crystal & space group & functional & best power factor with holes, as a mean over directions, by a model fitted to full matrix elements [μW/(cm K²)] \\
\hline
AlInP2 & P-4m2, no. 115 & a model fitted to full electron-phonon transport (PBEsol, on bands fitted to HSE06's, with spin-orbit coupling) & 21 \\